{"formula": "Zn3WN4", "sg": "Pmn21", "xc": "HSE06 with spin-orbit coupling where it matters, at 300 K", "density-of-states mass of the holes in HSE06 [mₑ]": 1.27}
{"formula": "tetragonal MgGa2SiN4", "sg": "I-42m", "xc": "HSE06 with spin-orbit coupling where it matters, at 300 K", "density-of-states mass of the holes in HSE06 [mₑ]": 1.77}
{"formula": "cubic Dy2Sn2O7", "sg": "Fd-3m", "xc": "HSE06 with spin-orbit coupling where it matters, at 300 K", "remark": "without spin-orbit coupling", "density-of-states mass of the holes in HSE06 [mₑ]": 4.24}
{"formula": "chalcopyrite CdSiAs2", "case": "carriers: holes", "xc": "HSE06 with spin-orbit coupling where it matters, at 300 K", "density-of-states mass of the holes in HSE06 [mₑ]": 0.29}